Computed values

[rVV10] C22H15Br2O6P [P1]: unit cell volume = 522.5 Å³, number of atoms in the cell = 46
[SCAN] wadeite-type K2Si4O9: unit cell volume = 359.1 Å³, number of atoms in the cell = 30
[r2SCAN] Sc2HfTiIr4 intermetallic [P4/mmm]: unit cell volume = 131.2 Å³, number of formula units Z = 1
[RPBE] NaCl-type AlP: unit cell volume = 132.9 Å³, number of formula units Z = 4